| Formula | Symmetry | System | Functional | Remark | Result |
|---|---|---|---|---|---|
| cubic GaAs | - | (B_Ga–N_As) defect complex | DFT-HSE06 | - | metastable acceptor ionization energy (−/0) 1.16 eV; metastable charge-state transition level (−/0) under the CBM 0.19 eV |
| Pd₈Pt | I4/mmm | - | EAM (force field) | - | elastic stiffness coefficient c44 77.43 GPa; ν (Hill average) 0.370; longitudinal wave speed cL in a polycrystal 4.502 km/s; polycrystalline shear wave velocity 2.044 km/s; Debye temperature from elastic constants 280.2 K |
| Al₆P₂AsSb₃ | P3m1 | -1.5% biaxial strain in the (11-20) plane | DFT-HSE06 | - | calculated bandgap energy 0.73 eV |
| Cs₂SiP₂ | Ibam | - | DFT-HSE06 | - | calculated bandgap energy 2.01 eV |
| SrTiN2 | P4/nmm | - | the RPA on formation and cohesion (on r2SCAN's orbitals) | - | RPA cohesive energy 5.36 eV per atom |
| VSnBa₂O₆ | I4/mmm | - | r2SCAN+U | - | electron mass m* in the basal (ab) plane 4.8 mₑ; electron m* (∥ c) 3.1 mₑ |
| MgRhCu4 | F-43m | - | DFT-r2SCAN | - | avg. Bader vol. (Mg) 5.5 Å^3; avg. Bader vol. (Rh) 20.0 Å^3; avg. Bader vol. (Cu) 12.9 Å^3 |
| FeMo₅ | Cmmm | - | DFT-r2SCAN | - | Vzz at the Fe nucleus -0.55 ×10²¹ V/m²; ηQ(Fe) 0.99 |
| Rh₂Ni₂GeSi | P4mm | - | DFT-r2SCAN | - | mean net atomic charge of Ni from Bader analysis -0.14 e; mean net atomic charge of Rh from Bader analysis -0.39 e; mean net atomic charge of Ge from Bader analysis 0.28 e; mean net atomic charge of Si from Bader analysis 0.77 e |
| R-3m Bi2Te2Se(0001) on Pnma MoO3(100) | - | - | r2SCAN+rVV10 | - | W_sep 0.226 J/m2; shortest nearest-neighbor distance across the interface 3.28 Å; interface dipole -1.03 eV |
| Zn₃Pt₄Y₂ | Cmce | - | DFT-r2SCAN | - | resistivity–mean free path product along the worst axis 36.0 ×10⁻¹⁶ Ω m² |
| MgTiIrAl | F-43m | - | DFT-r2SCAN | signs depend on the cell's orientation | linear EO (Pockels) coefficient r41 -0.50 pm/V |
| Ru₂CoHf₃ | P4/mmm | - | DFT-r2SCAN | - | Ru quadrupolar coupling constant CQ (absolute value) 8.38 MHz; max. NQR freq. (Ru) 2.51 MHz |
| Bi₄P₂S₃ | P3̄m1 | - | DFT (LDA) | - | polycrystalline shear modulus in the Voigt-Reuss-Hill approximation 38.70 GPa; isotropic Young's modulus in the Voigt–Reuss–Hill (VRH) scheme 94.05 GPa; elastic stiffness coefficient c11 127.7 GPa; elastic stiffness coefficient c12 31.25 GPa; elastic stiffness coefficient c13 32.77 GPa |
| Zn₃MgS₃Te | P3m1 | +4.5% shear strain between [0001] and [1-100] | DFT-r2SCAN | - | average nearest-neighbor distance 2.381 Å; shortest S–neighbor distance in the first coordination shell 2.321 Å; maximum distance from S to its first-shell neighbors 2.457 Å |
| ZrIn₃Y₃Te₈ | R3̄m | at 300 K | r2SCAN+rVV10 | - | 50% thermal conductivity accumulation frequency at 100 nm grain size 38 cm-1; 90% thermal conductivity accumulation frequency at 100 nm grain size 143 cm-1 |